Simulation summary

[r2SCAN+rVV10] NpGd3O4Br4 (Amm2, no. 38): b-axis hole mass mh,b = 45 mₑ
[HSE06] YSr2SbO6(010) surface (P2_1/c, no. 14), O-terminated, with O and SrO beneath, from the bulk band edges: surface electron affinity = 1.59 eV
[r2SCAN + spin-orbit coupling] Bi2Se2S (Immm, no. 71), p-type transport (remark: The undoped crystal's own electrons and holes change the coefficient by 10 μV/K or more up to 10¹⁹ per cm³ at 300 K, up to 10²⁰ at 600 K and up to 10²⁰ at 900 K, and the second set's often at heavier doping and lower temperature too. Those values, of which some even have their sign reversed, hang on the gap, and on giving electrons and holes the same relaxation time. r2SCAN usually makes a gap too narrow. HSE06 gives these bands a gap of 0.10 eV): thermoelectric power (TEP) at 600 K with doping of 1e+18 per cubic centimetre = -23 μV/K, thermoelectric power (TEP) at 600 K with doping of 1e+19 per cubic centimetre = 65 μV/K, thermoelectric power (TEP) at 600 K with doping of 1e+20 per cubic centimetre = 200 μV/K, thermoelectric power (TEP) at 600 K with doping of 1e+21 per cubic centimetre = 93 μV/K
[r²SCAN] HfOSe (P2_13, no. 198): avg. Bader vol. (Hf) = 11.5 Å³, avg. Bader vol. (O) = 12.1 Å³, avg. Bader vol. (Se) = 25.4 Å³
[r2SCAN+U] Mn2O4B (P2_1/c, no. 14) (remark: not an altermagnet): current spin polarization along the optimal direction = 0.00 %, largest altermagnetic band splitting = 0.00 eV, avg. altermagnetic splitting ΔE_avg = 0.000 eV
[r²SCAN] MgPt4Ga2Al (R-3m): unscreened Drude ħω_p = 6.42 eV, unscreened plasma energy (minimum over polarisation directions) = 5.20 eV, first (lowest) plasmon energy = 18.91 eV, −Re(ε)/Im(ε) at a wavelength of 633 nm = 0.63, solar absorptance at zero transmittance = 31 %, light transmittance τv of a 10 nm layer = 35 %
[r2SCAN+U+rVV10] MnTl3Cl5 (I4/mcm, no. 140): energy above the ground-state hull = 27 meV atom⁻¹, mass per unit volume = 5.63 g/cm³, DFT+SOC formation energy = -1.249 eV per atom
[r²SCAN] Al3AuTa2 (P6_3/mmc, no. 194): bulk resistivity times mean free path along the axis where the product is largest = 46.9 ×10⁻¹⁶ Ω m²